First-principles data

## Y$_{6}$P$_{3}$SeS$_{2}$ (space group C2/m, No. 12)
r2SCAN meta-GGA results
energy above the convex hull: 4 meV per atom
cohesion energy: 5.72 eV per atom
DOS at the Fermi level: 0.32 per eV per atom
bare electronic specific heat coefficient γ: 9.1 mJ/(mol K²)
ρ: 4.72 g/cc